HSE06 run on FePt4 in I4/m finished: lowest optical phonon frequency at Γ (imaginary shown as negative) = 87.70 cm⁻¹
r²SCAN run on SrAg2Sn2 in I4/mmm finished: Sr-4d N(EF) per eV per Sr atom = 0.42, Ag-4d N(EF) per eV per Ag atom = 0.057, Sn-5s N(EF) per eV per Sn atom = 0.080, Sn-5p N(EF) per eV per Sn atom = 0.47
r2SCAN+rVV10 run on tetragonal TiGa3 (112) deposited on SiC (110) [F-43m] finished: shortest nearest-neighbour distance across the interface = 2.07 Å, interface dipole = -0.99 eV
r²SCAN run on Zr3Al3N in Fd-3m finished: real part of the dielectric constant at a wavelength of 633 nm = 5.8, Im(ε) at 633 nm = 16